Computed values

Formula  Symmetry  Functional  Result
CeAuPb  P6<sub>3</sub>/mmc, #194  r²SCAN  V<sub>zz</sub>(Pb) -10.3 ×10²¹ V/m²; quadrupole asymmetry parameter for lead 0.02
LaMgAl  P63/mmc  r²SCAN  V<sub>zz</sub>(La) -10.0 ×10²¹ V/m²; quadrupole asymmetry parameter for lanthanum 0.00; La quadrupolar coupling magnitude 49.9 MHz; maximum lanthanum nuclear quadrupole resonance (NQR) frequency 10.7 MHz; V<sub>zz</sub>(Mg) 0.17 ×10²¹ V/m²; quadrupole asymmetry parameter for magnesium 0.00